When Ba3Sr3As2PBr3 (space group Cm) is calculated with HSE06 (remark: doubtful: it includes the strain energy of another functional's geometry), the alloy formation enthalpy from the R3m parent compounds BaSrPBr and BaSrAsBr is 0.535 meV per atom.